Simulation summary

When Tb2O(SeO3)2 (P42/ncm) (at 300 K) is calculated with r²SCAN, the frequency below which heat is carried (50%) is 49 cm-1 and the frequency below which heat is carried (90%) is 383 cm-1.
When Y4FeAg (C2/c) is calculated with r²SCAN, the states at the Fermi level is 0.93 per eV per atom.